DFT results

| Crystal | Space group | System | Theory | Remark | Dissociative adsorption barrier of gas-phase CH₄ (RPBE) [eV] | RPBE energy of the CH₄ dissociation transition state relative to the gas-phase molecule and clean surface [eV] |
|---|---|---|---|---|---|---|
| TmYPd | Pnma | (001) surface | RPBE | on (001), C next to Y, H to Pd and Y | 1.007 | 1.01 |